First-principles data

With PBEsol, harmonic, we obtain for Au in Fm-3m a vibrational entropy at 298 K by PBEsol of 48.2 J/(mol K). Experiment gives Au (Fm-3m) a standard entropy of 47.4 J/(mol K) (fcc, 298.15 K).